First-principles data

1. Bi2 Pd1 Ti6 (P6̄2m): r2SCAN plasma frequency 1.62 eV, rms Fermi velocity ⟨v_F²⟩^(1/2) 1.72 ×10⁵ m/s, electrical resistivity times electron MFP 36.1 ×10⁻¹⁶ Ω m², ħω_p,min 0.96 eV, maximum plasma energy ħω_p 2.45 eV, resistivity × MFP along the best axis 16.2 ×10⁻¹⁶ Ω m²